Simulation summary

DFT-PBEsol predicts that rhombohedral MgGeN2 (#160) (biaxially strained by -2.4% in the (0001) plane) has an elastic modulus C33 of 336.2 GPa, an elastic modulus C44 of 45.18 GPa, a ΔE vs. the undeformed cell of 15.54 meV/atom, an average in-plane normal stress (+ tensile, − compressive) of -8.795 GPa, a Poisson's ratio (Hill) of 0.309 and an aggregate compressional wave velocity VP of 7.546 km s⁻¹.
DFT-PBEsol gives rhombohedral KBrO3 (#160) an elastic modulus C33 of 23.25 GPa, an elastic modulus C44 of 16.34 GPa, a Poisson's ratio (Hill) of 0.219, an aggregate compressional wave velocity VP of 3.484 km s⁻¹, a polycrystalline shear wave velocity of 2.089 km s⁻¹ and a Debye characteristic temperature from elastic data of 269.5 K.
BLYP predicts that delafossite GaCuO2 (#166) has an elastic modulus C33 of 387.4 GPa, an elastic modulus C44 of 29.56 GPa, a Poisson's ratio (Hill) of 0.322, an aggregate compressional wave velocity VP of 5.971 km s⁻¹, a polycrystalline shear wave velocity of 3.057 km s⁻¹ and a Debye characteristic temperature from elastic data of 445.2 K.
DFT-PBEsol gives WNb2CN2 (P-6m2) an elastic modulus C33 of 735.9 GPa, an elastic modulus C44 of 214.2 GPa, a Drude plasma energy ħω_p averaged over directions of 2.577 eV, an ωp (basal plane) of 3.057 eV, an intraband plasma energy for polarisation parallel to the c axis of 1.112 eV and a direction-averaged ρλ of 24.47 10⁻¹⁶ Ω m².